Calculated properties

With r²SCAN, we obtain for GaCoGe₂ in P4/nmm, No. 129 a net magnetization of 0.00 μB per atom.
With HSE06, we obtain for S on O's site in Sr2(NO3)(OH)3 in P-62m (site 3f at 0.81 0 0) a trap level E_t − E_v (0/+2) of 1.65 eV and a trap depth E_c − E_t (0/+2) of 3.09 eV.
With r²SCAN, we obtain for PtIrCeSi₂ in P4/nmm, No. 129 a free-carrier plasma frequency of 2.80 eV, an rms Fermi velocity ⟨v_F²⟩^(1/2) of 3.55 ×10⁵ m/s, a ρ_0λ product of 24.9 ×10⁻¹⁶ Ω m², a lowest Drude plasma frequency of 1.77 eV, a highest plasma frequency ω_p in any direction of 3.19 eV and a best-axis ρλ of 19.6 ×10⁻¹⁶ Ω m².
Calculations on Au₅Ba in P6/mmm, No. 191 with r²SCAN yield a plasma frequency of 5.6 eV, a root mean square electron velocity on the Fermi surface of 0.73 ×10⁶ m/s, an Allen–Dynes logarithmically averaged phonon energy of 6.1 meV, an Allen–Dynes root-mean-square phonon frequency ω_2 of 7.5 meV, an electron-phonon coupling constant λ times mean square phonon energy of 40 meV² and a λ-weighted median phonon energy of 5.7 meV.
Calculations on C2/m MgMoO4(110) on F-43m InP(110) with r2SCAN+rVV10 with HSE06 band edges yield a valence-band offset (film minus the substrate) of -2.73 eV and a conduction-band offset (film minus the substrate) of 0.999 eV.
Calculations on Mo₄Zr₃ in I4/mmm, No. 139 with r²SCAN yield an optical absorption per unit volume of a small spherical particle in water between 400 and 700 nm of 10 μm²/μm³ and an optical absorption per unit volume of a small spherical particle in water between 700 and 1350 nm of 4.0 μm²/μm³.
With r²SCAN, we obtain for Hf2N2S in Immm (at 600 K) a frequency at 50% cumulative lattice thermal conductivity of 64 cm-1 and a frequency at 90% cumulative lattice thermal conductivity of 481 cm-1.
With r2SCAN+rVV10, we obtain for InTl₃S₃ in P2₁/m, No. 11 an E_above_hull of 0.0 meV/atom, a cohesive energy of 3.30 eV atom⁻¹, a ρ of 7.37 g/cm³ and a ΔE_f with SOC of -0.544 eV atom⁻¹.
With r2SCAN+U, we obtain for BaMn₂P₂O₈ in R3̄, No. 148 a m_n* parallel to the (001) plane of 0.48 m0 and a c-axis electron effective mass of 0.52 m0.
Calculations on the (001) face of Zn₈Pt₂Mn in Immm, No. 71 (film 10.5 angstroms in thickness) with SOGGA (remark: not the ground state) yield a work function φ of 4.41 eV.
With r²SCAN, we obtain for Au₃Pt₂Pd₄ in C2/m, No. 12 an imaginary part of the interband dielectric function at 3 eV of 11 and an imaginary part of the interband dielectric function at 5 eV of 4.8.
Calculations on ZrCsF₅ in P4/mmm, No. 123 with r²SCAN yield an electron DOS mass m_de of 14 m0, an effective density of states for electrons at room temperature of 1.4e+21 per cm³, a CB1–CB2 separation of 0.00 eV, an effective hole mass of 6.5 m0, an effective hole mass for density of states calculations of 11 m0 and a valence band effective density of states N_v at room temperature of 9.4e+20 per cm³.
With PBEsol, we obtain for RuKO₃ in R3̄, No. 148 an E_form of -1.32 eV atom⁻¹.
Calculations on InRhCoNb in F4̄3m, No. 216 with r²SCAN yield a spectral reflectance R(λ) at 450 nm of 55 %, a spectral reflectance R(λ) at 550 nm of 58 %, a spectral reflectance R(λ) at 633 nm of 56 % and a spectral reflectance R(λ) at 650 nm of 55 %.
With HSE06, we obtain for Zn substituting for Ga neighboring a Ga monovacancy in zinc-blende gallium antimonide in F4̄3m, No. 216 a binding energy (Zn_Ga⁻¹ + V_Ga⁻¹ -> (Zn_Ga–V_Ga)⁻², positive if bound) of -0.14 eV, a binding energy (Zn_Ga⁻¹ + V_Ga⁻² -> (Zn_Ga–V_Ga)⁻³, positive if bound) of -0.32 eV and a binding energy (Zn_Ga⁻¹ + V_Ga⁻³ -> (Zn_Ga–V_Ga)⁻⁴, positive if bound) of -0.66 eV.
Calculations on 6H-SiC (0001̄) contacted by Er₅Ga₃ with r2SCAN with HSE06 band edges (remark: this method failed its lab check; 4f levels left out) yield a Φ_Bn of 1.54 eV and a Φ_Bp of 1.37 eV.
With r2SCAN+rVV10, we obtain for AuYBaTe₂Se in Cmcm, No. 63 an E_form of -1.55 eV atom⁻¹.
With r2SCAN+SOC, we obtain for Ta substituting for Zr (site 2 of 3) in Al₂W₃Zr₃C₄ in P3m1, No. 156 (1 out of 12) (remark: doubtful: it includes the strain energy of another functional's geometry) an energy of substitution of 0.34 eV.
With r2SCAN with HSE06 band edges, we obtain for Cl substituting for O in ScVO₈Se₂ in P2₁/c, No. 14 (crystallographic site 4e, x/a = 0.42, y/b = 0.06, z/c = 0.13) a trap level E_t − E_v (0/+1) of 1.84 eV and a donor ionization energy (0/+1) of 2.12 eV.
Calculations on the (010) face of Al₂Fe₂La₂C in C2/m, No. 12 (film 8.4 angstroms in thickness) with HSE06 yield a work function φ of 3.71 eV.
With r²SCAN, we obtain for Al₃Ni₄Hf in P4/mmm, No. 123 a mean atomic volume of 12.9 Å³/atom.
With r2SCAN+rVV10, we obtain for the (201̄) face of SbB₃O₆ in C2, No. 5 an E_surf of 0.78 J/m^2.
With r²SCAN, we obtain for Co₂SmB₂ in I4/mmm, No. 139 a ρλ figure of merit along the worst transport axis of 18.5 ×10⁻¹⁶ Ω m².
Calculations on Ti5In2N3 in R-3m with r2SCAN-L yield an average DOS within approximately ±0.4 eV of the Fermi level of 0.537 states/eV per atom.
Calculations on p-type transport in chalcopyrite copper aluminum ditelluride with HSE06 + spin-orbit coupling yield a Seebeck coefficient at room temperature and a carrier concentration of 1e+18 cm⁻³ of 448 μV/K, a Seebeck coefficient at room temperature and a carrier concentration of 1e+19 cm⁻³ of 259 μV/K, a Seebeck coefficient at room temperature and a carrier concentration of 1e+20 cm⁻³ of 103 μV/K and a Seebeck coefficient at room temperature and a carrier concentration of 1e+21 cm⁻³ of 34 μV/K.
With r2SCAN+U, we obtain for Mg2FeTaO6 in R3 (at 300 K) a κ_L,a of 7.6 W/m-K, a lattice contribution to the b-axis thermal conductivity of 7.6 W/m-K and a κ_ph ∥ c of 8.0 W/m-K.
With r²SCAN, we obtain for MgCrPuO6 in P21/c an E_form of -2.52 eV atom⁻¹.
Calculations on MoZrMg in P4/nmm, No. 129 with r²SCAN yield an EFG V_zz (Mg) of 0.22 ×10²¹ V/m², an asymmetry parameter of the electric field gradient at Mg of 0.00, a Mg NQCC (absolute value) of 1.03 MHz, a highest NQR transition frequency for Mg of 0.310 MHz, an EFG V_zz (Zr) of 0.42 ×10²¹ V/m² and an asymmetry parameter of the electric field gradient at Zr of 0.00.
With r²SCAN, we obtain for LiCsCl₂F₈ in C2/m, No. 12 a VB1–VB2 splitting of 0.23 eV.
Calculations on Fe₆ZrGe₆ in P6/mmm, No. 191 with r2SCAN+DMFT at 600 K with a fixed double counting yield a visible light transmittance of a 10 nm metal film (DMFT) of 23 %, an energy gap of the paramagnetic phase in the DMFT optical-response calculation of 0.0 eV, a DMFT optical spectral weight below 0.5 eV relative to band theory of 73 %, a DMFT-calculated linear absorption coefficient for 5000 nm light of 27.9 per μm, a 5000 nm optical reflectivity within DMFT of 83 % and a solar absorptance α_s of a planar surface (DMFT) of 46.4 %.
Calculations on Pd substituting for Au (10-fold site) in SnCu₂Au₂ in I4mm, No. 107 (1 out of 10) with LDA (remark: doubtful: it includes the strain energy of another functional's geometry) yield an energy of substitution of -0.33 eV.
Calculations on Zr₆O in P3̄1c, No. 163 with r²SCAN yield a Re(ε) at 633 nm of 1.1 and an Im(ε) at 633 nm of 28.